First-principles data

[r²SCAN+rVV10] Ba4NiPd (space group C2/c): calculated band-gap energy = 0.00 eV
[DFT-HSE06] La-123 (space group P4mm): calculated band-gap energy = 0.80 eV
[r²SCAN+rVV10] Ni3AgAs3 (space group Pm): calculated band-gap energy = 0.00 eV
[r²SCANh] KLi2AsS4 (space group I-42m): calculated band-gap energy = 2.93 eV
[DFT-r2SCAN] ThSi2 (space group I41/amd): calculated band-gap energy = 0.00 eV [measured: band gap = 0 eV (ThSi2 type (tI12), a metal, no gap)]
[DFT-HSE06] ReP2O7 (space group P2_1): calculated band-gap energy = 3.39 eV
[DFT-HSE06] (110) Y5ScCu4 surface (space group P4/mmm), 7.3 Å film: calculated band-gap energy = 0.00 eV
[DFT-HSE06] Ti3Sn7O20 (space group Cmmm): calculated band-gap energy = 3.75 eV
[DFT-r2SCAN] BaLa2MgCo (space group P4/mmm): calculated band-gap energy = 0.00 eV
[DFT-HSE06] lithium manganese hydroxysulfate (space group P2_1/c): calculated band-gap energy = 5.30 eV
[DD-PBE0] ordered AgIn0.5Ga0.5SeTe (space group C2), +3% biaxial strain in the (001) plane: calculated band-gap energy = 0.72 eV
[DFT-PBEsol] TiVN2 (space group Fd-3m): calculated band-gap energy = 0.00 eV